DFT results

1. Ca$_{6}$N$_{3}$H$_{2}$Br [P$\bar{3}$m1, no. 164]: r²SCAN Bader partial charge averaged over Ca sites 1.42 e, Bader partial charge averaged over N sites -2.02 e, Bader partial charge averaged over H sites -0.81 e, Bader partial charge averaged over Br sites -0.84 e